{"formula": "(010) YAsP4 surface", "sg": "P21/m", "case": "P-terminated, with P and P beneath, from the bulk band edges", "xc": "HSE06 hybrid DFT", "surface electron affinity (EA) [eV]": 5.12}
{"formula": "(103) Cu2CdSiS4 surface", "sg": "I-42m", "case": "S-terminated, with Si beneath, from the bulk band edges", "xc": "HSE06 hybrid DFT", "surface electron affinity (EA) [eV]": 3.78}
{"formula": "(100) BaZnTiSe4 surface", "sg": "P4/nbm", "case": "4.1 Å thick film", "xc": "DFT (PBEsol)", "surface electron affinity (EA) [eV]": 3.64}
{"formula": "MgSb2F8", "sg": "C2/m", "case": "sheet, 1-layer-thick film", "xc": "SCAN+rVV10", "surface electron affinity (EA) [eV]": 1.34}
{"formula": "NiMoO4", "sg": "Cmcm", "case": "(010) surface, ending in 2 O over Mo, from the bulk band edges", "xc": "HSE06 hybrid DFT", "surface electron affinity (EA) [eV]": 5.26}
{"formula": "(010) Li3NbO4 surface", "sg": "P2/c", "case": "Li-terminated, with LiO2 beneath, from the bulk band edges", "xc": "HSE06 hybrid DFT", "surface electron affinity (EA) [eV]": 1.91}
{"formula": "CaCrSi4O10", "sg": "P4/ncc", "case": "(001) surface, ending in half a plane of Ca over CrO4, from the bulk band edges", "xc": "HSE06 hybrid DFT", "surface electron affinity (EA) [eV]": 0.28}
{"formula": "γ-Si3N4", "sg": "Fd-3m", "case": "(111) surface, ending in half a plane of Si over Si and 4 N, from the bulk band edges", "xc": "HSE06 hybrid DFT", "surface electron affinity (EA) [eV]": 1.63, "experiment": "Si3N4 (amorphous): surface electron affinity 2.1 eV"}
{"formula": "Pd2US4", "sg": "I41/a", "case": "(001) surface, ending in half a plane of Pd over 2 S, from the bulk band edges", "xc": "r2SCAN meta-GGA", "surface electron affinity (EA) [eV]": 5.48}
{"formula": "(110) antifluorite Li2S surface", "case": "8.0 Å thick film", "xc": "WC", "surface electron affinity (EA) [eV]": 1.72}
{"formula": "(100) orthorhombic perovskite NdTiO3 surface", "case": "terminated by 2 O, with Nd beneath, from the bulk band edges", "xc": "HSE06 hybrid DFT", "remark": "4f levels left out", "surface electron affinity (EA) [eV]": 1.77}
{"formula": "(100) BaZnOS surface", "sg": "Pca21", "case": "9.4 Å thick film", "xc": "vdW-DF3-opt1", "surface electron affinity (EA) [eV]": 2.54}
{"formula": "(001) Rb2LiLa(BO3)2 surface", "sg": "P21/c", "case": "BO-terminated, with Rb beneath, from the bulk band edges", "xc": "HSE06 hybrid DFT", "surface electron affinity (EA) [eV]": -0.31}
{"formula": "(010) In2ZrF6 surface", "sg": "C2/m", "case": "3.9 Å thick film", "xc": "r2SCAN meta-GGA", "surface electron affinity (EA) [eV]": 2.65}
{"formula": "La6RhGe2S14", "sg": "P1", "case": "(010) surface, ending in S over S and La, from the bulk band edges", "xc": "HSE06 hybrid DFT", "surface electron affinity (EA) [eV]": 3.64}
{"formula": "La3NbO7", "sg": "Cmcm", "case": "(110) surface, ending in half a plane of O over 3 O, from the bulk band edges", "xc": "HSE06 hybrid DFT", "surface electron affinity (EA) [eV]": 2.58}
{"formula": "(110) Mg3N2 surface", "sg": "Ia-3", "case": "Mg3N-terminated, with 2 N beneath, from the bulk band edges", "xc": "r2SCAN meta-GGA", "surface electron affinity (EA) [eV]": 2.43}
{"formula": "BaCaMgF6", "sg": "P-31c", "case": "(10-12) surface, ending in F over 2 F, from the bulk band edges", "xc": "HSE06 hybrid DFT", "surface electron affinity (EA) [eV]": 0.90}
{"formula": "(001) Ag2BeSiSe4 surface", "sg": "I-4", "case": "terminated by half a plane of AgBe, with 2 Se beneath, from the bulk band edges", "xc": "r2SCAN meta-GGA", "surface electron affinity (EA) [eV]": 4.26}
{"formula": "(10-13) SrAl12O19 surface", "sg": "P63/mmc", "case": "terminated by Al (out of 3 Al), with half a plane of O and Al3O4 beneath, from the bulk band edges", "xc": "r2SCAN meta-GGA", "surface electron affinity (EA) [eV]": 0.94}
{"formula": "Sr3In2P4", "sg": "Pnnm", "case": "(001) surface, 4.3 Å film", "xc": "r2SCAN meta-GGA", "surface electron affinity (EA) [eV]": 2.63}
{"formula": "(010) GaAl2As2Sb surface", "sg": "Imm2", "case": "12.4 Å thick film", "xc": "DFT (PBEsol)", "surface electron affinity (EA) [eV]": 4.18}
{"formula": "SrHN", "sg": "I4mm", "case": "(110) surface, 15.9 Å film", "xc": "rev-vdW-DF2", "surface electron affinity (EA) [eV]": 1.82}
{"formula": "(001) CaSiO3-walstromite surface", "case": "terminated by 2 O, with O beneath, from the bulk band edges", "xc": "HSE06 hybrid DFT", "surface electron affinity (EA) [eV]": 0.72}